{"compound": "Sr2BaSi3O9", "space_group": "P-1", "method": "DFT (r2SCAN)", "energy above the hull (EAH) [meV/atom]": 2, "cohesive energy (E_coh) [eV atom⁻¹]": 6.27, "theoretical density [g/cc]": 4.13}
{"compound": "Zn2TeSe", "space_group": "P-4m2", "system": "holes", "method": "HSE06 + SOC", "S at carrier concentration 1e+18 cm⁻³ and T = 600 K [μV/K]": 532, "S at carrier concentration 1e+19 cm⁻³ and T = 600 K [μV/K]": 341, "S at carrier concentration 1e+20 cm⁻³ and T = 600 K [μV/K]": 180, "S at carrier concentration 1e+21 cm⁻³ and T = 600 K [μV/K]": 68}
{"compound": "Cs3SbSeS3", "space_group": "R3c", "method": "r2SCAN+rVV10", "energy above the hull (EAH) [meV/atom]": 28, "cohesive energy (E_coh) [eV atom⁻¹]": 3.23, "theoretical density [g/cc]": 3.95, "DFT+SOC formation energy [eV atom⁻¹]": -1.093}
{"compound": "PtAu2O5", "space_group": "P21/m", "method": "DFT (r2SCAN)", "volume [A^3/atom]": 14.4}
{"compound": "Zr0.25Al0.75B2", "space_group": "P6/mmm", "system": "random alloy", "method": "DFT (r2SCAN)", "volume [A^3/atom]": 9.0}
{"compound": "Zn3MgS4", "space_group": "Pm", "method": "hybrid DFT (HSE06)", "high-frequency relative permittivity": 4.74, "refr. index": 2.18, "n_max − n_min": 0.018, "reflectance R (hν < E_g)": 0.137, "optical polarizability [Å³ per formula unit]": 21.6}
{"compound": "PdSeO3", "space_group": "Pnma", "system": "evaluated at temperature T = 300 K", "method": "DFT (r2SCAN)", "50% thermal conductivity accumulation frequency at 100 nm grain size [cm⁻¹]": 66, "90% thermal conductivity accumulation frequency at 100 nm grain size [cm⁻¹]": 189}
{"compound": "GaNiMgSr", "space_group": "R3m", "method": "hybrid DFT (HSE06)", "electronic density of states near the Fermi level (within about 0.4 eV) [states/eV per atom]": 0.479}
{"compound": "CrTl3Se3", "space_group": "P2_1/m", "method": "r2SCAN+rVV10", "magnetic moment per atom [Bohr magnetons per atom]": 0.00}
{"compound": "AuCs2", "space_group": "P-3m1", "method": "r2SCAN+rVV10", "volume [A^3/atom]": 64.9}
{"compound": "AlIn5", "space_group": "I4/mcm", "method": "DFT (r2SCAN)", "Al-site V_zz [×10²¹ V/m²]": 1.05, "quadrupole asymmetry parameter for aluminum": 0.00, "magnitude of the Al quadrupole coupling constant [MHz]": 3.73, "highest-frequency Al NQR line [MHz]": 1.12}
{"compound": "NaRbN4", "space_group": "I4_1/amd", "method": "DFT (r2SCAN)", "Re ε_r at 633 nm wavelength": -0.68, "ε_2 at 633 nm": 0.11}
{"compound": "RhVNb2", "space_group": "P4/mmm", "method": "PET-OMat-S (machine-learned potential)", "polycrystalline shear modulus in the Voigt-Reuss-Hill approximation [GPa]": 57.38, "aggregate Young's modulus Y (VRH) [GPa]": 157.0, "elastic tensor component C11 [GPa]": 261.3, "elastic tensor component C12 [GPa]": 175.8, "elastic tensor component C13 [GPa]": 157.7, "elastic tensor component C33 [GPa]": 274.6}
{"compound": "Pb2Ta2CS2", "space_group": "R-3m", "method": "rev-vdW-DF2", "theoretical density [g/cc]": 10.01, "energy relative to the most stable decomposition products [meV/atom]": 23, "density of states at the Fermi level [per eV per atom]": 0.32}
{"compound": "RbSiSe3", "space_group": "P-1", "method": "r2SCAN+rVV10", "electron effective mass m_n* (density of states) [m_0]": 1.7, "conduction-band effective DOS at 300 K [cm⁻³]": 5.6e+19, "energy difference between the first and second conduction bands [eV]": 0.74, "hole mass [m_0]": 1.7, "hole density-of-states effective mass [m_0]": 2.9, "effective density of states in the valence band at 300 K [cm⁻³]": 1.2e+20}
{"compound": "FeSbSe", "space_group": "P21/c", "method": "r2SCAN + SOC", "remark": "The undoped crystal's own electrons and holes change the coefficient by 10 μV/K or more up to 10¹⁹ per cm³ at 600 K and up to 10²⁰ at 900 K, and the second set's often at heavier doping and lower temperature too. Those values, of which some even have their sign reversed, hang on the gap, and on giving electrons and holes the same relaxation time. r2SCAN usually makes a gap too narrow", "intrinsic conductivity normalised by the scattering time τ along the axis of highest σ at 600 K [×10¹⁸ per Ω m s]": 0.022, "intrinsic conductivity normalised by the scattering time τ along the axis of highest σ at 900 K [×10¹⁸ per Ω m s]": 0.33, "undoped electrical conductivity over relaxation time along the second principal axis at 600 K [×10¹⁸ per Ω m s]": 0.018, "undoped electrical conductivity over relaxation time along the second principal axis at 900 K [×10¹⁸ per Ω m s]": 0.28, "undoped electrical conductivity over relaxation time along the third principal axis at 600 K [×10¹⁸ per Ω m s]": 0.015, "undoped electrical conductivity over relaxation time along the third principal axis at 900 K [×10¹⁸ per Ω m s]": 0.26}
{"compound": "1L-CdPSe3/1L-arsenene", "method": "r2SCAN+rVV10 with HSE06 band edges", "remark": "this method failed a lab check: barrier for holes", "band offset VBM(bottom layer) − VBM(top layer) [eV]": 0.567}
{"compound": "GaAs", "system": "S-H pair (S_As–H_i)", "method": "hybrid DFT (HSE06)", "metastable (2+/+) defect level above the top of the valence band [eV]": 0.79, "metastable (2+/+) defect level below the bottom of the conduction band [eV]": 0.56}
{"compound": "P6_3/mmc WS2(0001)/R-3c Al2O3(0001) interface", "method": "r2SCAN+rVV10 with HSE06 band edges", "band offset VBM(film) − VBM(substrate) [eV]": 1.65, "band offset CBM(film) − CBM(substrate) [eV]": -5.05}
{"compound": "Bi3Ba4O11", "space_group": "Amm2", "method": "DFT (r2SCAN)", "formation energy from the elements [eV atom⁻¹]": -1.93}
{"compound": "YB", "space_group": "Cmcm", "method": "r2SCAN+rVV10", "absorption cross section per unit volume of a small sphere in water from 400 to 700 nm [μm²/μm³]": 27, "absorption cross section per unit volume of a small sphere in water from 700 to 1350 nm [μm²/μm³]": 8.8}
{"compound": "SnMg4Se6", "space_group": "Cc", "method": "r2SCAN+rVV10", "5s orbital population per Sn atom (occupied states)": 1.2, "Sn 5s-band center vs. VBM (occupied states) [eV]": -7.88, "5p orbital population per Sn atom (occupied states)": 2.2, "4p orbital population per Se atom (occupied states)": 5.1, "Se 4p-band center vs. VBM (occupied states) [eV]": -1.79}
{"compound": "Mg5Ga2", "space_group": "Ibam", "method": "DFT (r2SCAN)", "remark": "metallic, and in good metals electrons carry most of the heat", "electronic contribution to the thermal conductivity at 300 K (Wiedemann–Franz law) [W m-1 K-1]": 44, "Pugh ratio (K/G)": 1.78, "longitudinal speed of sound [km/s]": 5.33, "speed of sound (transverse waves) [km/s]": 3.02, "mean sound velocity v_m [km/s]": 3.36, "Debye characteristic temperature [K]": 367, "minimum lattice thermal conductivity [W m-1 K-1]": 0.85, "experiment": "Debye temperature = 200 K (orthorhombic, polycrystal, resistivity)"}
{"compound": "TiSr2O3F2", "space_group": "P4/nmm", "method": "BLYP", "remark": "doubtful: it includes the strain energy of another functional's geometry", "formation energy from the elements [eV atom⁻¹]": -3.53}